Simulation summary

BaBi3O4SeCl (P4/nmm), (001) surface
functional: r²SCAN
specific surface energy: 0.39 J/m2

(210) Fe2TiIn surface (Fm-3m, cubic)
functional: r²SCAN
remark: perhaps lowered by a distortion
specific surface energy: 1.59 J/m2

(310) Co2Pt surface (Cmcm, orthorhombic)
functional: r²SCAN
specific surface energy: 2.12 J/m2

(001) SmTiGe surface (I4/mmm, tetragonal)
functional: r²SCAN
specific surface energy: 0.78 J/m2

(110) L10 MnGa surface (P4/mmm, tetragonal)
functional: r²SCAN
specific surface energy: 1.31 J/m2

Ca3Lu2Ge5 (Pbcm), (010) surface
functional: r²SCAN
specific surface energy: 0.74 J/m2

(10-10) Zr2Ni4ZnAl surface (P-3m1, trigonal), slab thickness = 14.1 Å
functional: SevenNet-l3i5 (machine-learned potential)
specific surface energy: 2.01 J/m2

BaSrAuO3 (C2/m), (100) surface, ending in 2 O over BaSr
functional: r²SCAN
specific surface energy: 0.69 J/m2

(10-16) B2AsP surface (P3m1, trigonal)
functional: r²SCAN
remark: may be polar
specific surface energy: 1.85 J/m2

(11-1) AgSn2Sb3 surface (Cc, monoclinic)
functional: r²SCAN+rVV10
specific surface energy: 0.54 J/m2

(01-18) Ga5AlSb5As surface (P3m1, trigonal)
functional: r²SCAN+rVV10
specific surface energy: 0.71 J/m2

(101) Sr5Cu2O8 surface (I4/mmm, tetragonal)
functional: r²SCAN+U
specific surface energy: 0.90 J/m2

(114) Ca2BiF2 surface (I4/mmm, tetragonal)
functional: r²SCAN
remark: perhaps lowered by a distortion
specific surface energy: 0.65 J/m2

(100) Cu4Ti3O8 surface (P2/m, monoclinic)
functional: r²SCAN
remark: perhaps lowered by a distortion
specific surface energy: 0.57 J/m2

(110) Bi3InMo2O12 surface (C2/c, monoclinic), outermost layer O, subsurface O, Mo, a half-occupied layer of O, O, O, Bi and Bi
functional: r²SCAN
specific surface energy: 0.48 J/m2

(0001) BiSbTe3 surface (R3m, rhombohedral)
functional: r²SCAN+rVV10
specific surface energy: 0.16 J/m2

LiAgGaF5 (C2/c), (11-2) surface
functional: r²SCAN
specific surface energy: 0.48 J/m2

(100) Sr2MnO3Cl surface (P4/nmm, tetragonal), slab thickness = 3.9 Å
functional: r²SCAN
specific surface energy: 0.80 J/m2

Ti5Rh4Pt (P4/mmm), (110) surface, 6.1 Å film
functional: PBEsol
specific surface energy: 2.20 J/m2

(0001) Sc4SeS2 surface (R-3m, rhombohedral), outermost layer a half-occupied layer of Se, subsurface Sc
functional: r²SCAN
specific surface energy: 1.16 J/m2

(110) Ag2ZrO3 surface (C2/m, monoclinic)
functional: r²SCAN
specific surface energy: 0.70 J/m2

(11-20) In4P2AsSb surface (P3m1, trigonal), slab thickness = 8.6 Å
functional: vdW-DF2
remark: doubtful: it includes the strain energy of another functional's geometry
specific surface energy: 0.36 J/m2

(001) V2TiO5 surface (Cmcm, orthorhombic), slab thickness = 9.7 Å
functional: PET-OMat-S (machine-learned potential)
specific surface energy: 1.11 J/m2

(110) MgGeTeO6 surface (P4_2nm, tetragonal)
functional: r²SCAN
specific surface energy: 1.29 J/m2